Calculated properties

Nb$_{2}$BiO$_{6}$ in C2/m by PBEsol+DMFT -> Sommerfeld coefficient 14.976 mJ/(mol K²)
Rh3Sb in P63/mmc by PBEsol+DMFT -> Sommerfeld coefficient 8.560 mJ/(mol K²)
Ti2ZrAl5 in I4/mmm by PBEsol+DMFT -> Sommerfeld coefficient 13.064 mJ/(mol K²)
Ti$_{4}$In$_{3}$, (0001) film, approximately 12 Å in thickness, {0001}-oriented in the parent hexagonal frame, magnesium in place of the outermost indium by PBEsol+DMFT -> Sommerfeld coefficient 35.728 mJ/(mol K²)
SnHfV$_{2}$S$_{8}$ in P2/m by PBEsol+DMFT -> Sommerfeld coefficient 59.80 mJ/(mol K²)
Ta$_{2}$NbGe$_{2}$ in P4/mbm by PBEsol+DMFT -> Sommerfeld coefficient 7.805 mJ/(mol K²)
LuPt$_{2}$Ni in P4/mmm by PBEsol+DMFT -> Sommerfeld coefficient 18.512 mJ/(mol K²)
TiHg in P4/mmm by PBEsol+DMFT -> Sommerfeld coefficient 11.816 mJ/(mol K²)
Li$_{2}$RhIn in F-43m, cell parameters taken from Li$_{2}$AgIn by PBEsol+DMFT -> Sommerfeld coefficient 4.008 mJ/(mol K²)
CrAs2 in P63/mmc by PBEsol+DMFT -> Sommerfeld coefficient 1.785 mJ/(mol K²)
WMo in Cmmm, on the lattice of TaMo by PBEsol+DMFT -> Sommerfeld coefficient 2.592 mJ/(mol K²)
Nb$_{2}$GaC in R3m by PBEsol+DMFT -> Sommerfeld coefficient 4.448 mJ/(mol K²)
MoMn$_{2}$Al in P4/mmm, (110) surface plane, 6.2 Å slab by PBEsol+DMFT -> Sommerfeld coefficient 47.80 mJ/(mol K²)
Ir$_{3}$Fe in Cmcm, ε$_{biax}$ = +2% in the (001) plane by PBEsol+DMFT -> Sommerfeld coefficient 20.312 mJ/(mol K²)
FeRuAlP in Pmm2, superlattice period 2 + 2 by PBEsol+DMFT -> Sommerfeld coefficient 18.756 mJ/(mol K²)
C14 TaCo$_{2}$, uniaxial strain ε = +3% along [11-20] by PBEsol+DMFT -> Sommerfeld coefficient 13.584 mJ/(mol K²)
YNiSi in I41md by PBEsol+DMFT -> Sommerfeld coefficient 5.076 mJ/(mol K²)
PtCo2Cu3 in P-6m2 by PBEsol+DMFT -> Sommerfeld coefficient 116.70 mJ/(mol K²)
YRhCoP$_{2}$ in I-4m2, cell parameters taken from CaRhCoP$_{2}$ by PBEsol+DMFT -> Sommerfeld coefficient 16.610 mJ/(mol K²)
Sc$_{4}$Ir$_{3}$RhPt$_{4}$Zn$_{4}$ in P-43m by PBEsol+DMFT -> Sommerfeld coefficient 9.89 mJ/(mol K²)
CoWP2 in P63/mmc by PBEsol+DMFT -> Sommerfeld coefficient 5.792 mJ/(mol K²)
Re$_{2}$VS$_{4}$Se$_{2}$ in P3m1 by PBEsol+DMFT -> Sommerfeld coefficient 30.906 mJ/(mol K²)
Ca$_{2}$RhNiZn in Imm2, pressure: 3 GPa by PBEsol+DMFT -> Sommerfeld coefficient 5.190 mJ/(mol K²)
Mn$_{3}$Co in P6$_{3}$/mmc by PBEsol+DMFT -> Sommerfeld coefficient 20.412 mJ/(mol K²)